Simulation summary

orthorhombic Pt$_2$TiO$_6$ (Pnn2, #34) by DFT (r2SCAN) => κ$_{ph}$,a (300 K, r2SCAN BTE) 8.61 W/m·K, κ$_{lat}$,b (300 K, BTE, r2SCAN) 11.24 W/m·K, lattice thermal conductivity κ$_L$ in the c direction at 300 K from the phonon BTE with the r2SCAN functional 32.70 W/m·K, MFP below which phonons contribute 50% of κ$_{lat}$ at 300 K (r²SCAN, BTE) 56.7 nm, average lattice thermal conductivity κ$_L$ at 300 K without isotope scattering (Boltzmann transport equation, r2SCAN) 17.61 W/m·K, four-phonon scattering rate of heat-carrying phonons normalized to their total rate at 300 K (Boltzmann equation, r2SCAN functional) 7.8 %
monoclinic Cd$_3$Mg$_3$Se$_2$Te$_4$ (Cm, #8) by hybrid DFT (HSE06) => calculated minimum direct energy gap 2.226 eV
rhombohedral SrPd$_4$AlSn$_2$ (R$\bar{3}$m, #166) by DFT (r2SCAN) => L* 82, redness (a*) -1, CIE b* 21, C*$_{ab}$ 21
Hf3SiO8 (P-43m) by DFT (r2SCAN) => highest electromechanical coupling k² in the thickness-shear mode 14.8 %, maximum effective transverse piezoelectric coefficient e$_{31}$,f 2.11 C m⁻², energy-harvesting figure of merit FOM_max 25.4 GPa
CsCl-type LaTl (Pm-3m) by DFT (r2SCAN) => ω$_p$ 3.5 eV, v$_F$,rms 0.46 ×10⁶ m/s, ω$_{log}$ 5.5 meV, ħω̄_2 7.7 meV, product λ⟨ω²⟩ of electron-phonon coupling strength and mean-square phonon energy 24 meV², median phonon energy weighted by α²F(ω)/ω 6.0 meV
monoclinic Rb$_2$NaGaI$_4$ (P2/m, #10) by r2SCAN+rVV10 => band center ε_5p − E$_{VBM}$ of occupied I states -1.53 eV
V2GaC (P63/mmc) by DFT (r2SCAN) => mean Bader charge on vanadium atoms 1.22 e, mean Bader charge on gallium atoms -0.65 e, mean Bader charge on carbon atoms -1.79 e
orthorhombic Sr$_2$HfS$_4$ (Pbam, #55), (0 1 0)-oriented surface, terminated by Sr over S, from the bulk band edges by r2SCAN+rVV10 => surface ionization potential (IP) 5.1 eV